First-principles data

crystal	space group	theory	average volume per atom [Å³ per atom]
LiTiReO6	No. 149	r2SCAN meta-GGA	11.2